mullite-type LaMn₂O₅ by r²SCAN+U -> effective electron mass in the c direction 2.5 m_0, a-axis electron effective mass 19 m_0
K₂InTiBr₆ (P1̄) by r²SCAN+U+rVV10 -> effective mass m_n* for electrons 8° away from [011̄] 4.8 m_0, effective mass m_n* for electrons 9° away from [011] 12 m_0, m_e* (8° from a*) 47 m_0
Ca₂BiMnO₆ (Cmc2₁) by r²SCAN+U -> a-axis electron effective mass 9.1 m_0, effective electron mass in the c direction 11 m_0, electron effective mass along b 28 m_0
RbCaRuCl₆ (P312) by r²SCAN+rVV10 -> conduction-band effective mass parallel to the ab plane 34 m_0
LiMg₂AtO₆ (R3) by r2SCAN meta-GGA -> conduction-band effective mass parallel to the ab plane 0.71 m_0, effective electron mass in the c direction 0.70 m_0
Cu₂PuBr₆ (P2₁/c) by r²SCAN+rVV10 -> effective mass m_n* for electrons 5° away from the c axis 5.4 m_0, electron effective mass along b 18 m_0, m_e* (5° from a*) 31 m_0
BaYbSi4N7 (P63mc) by r2SCAN meta-GGA -> conduction-band effective mass parallel to the ab plane 6.9 m_0, effective electron mass in the c direction 27 m_0
Mg(ClO₄)₂·4H₂O (C2/m) by r²SCAN+rVV10 -> electron effective mass along b 0.52 m_0, effective electron mass along c* 0.60 m_0, a-axis electron effective mass 0.62 m_0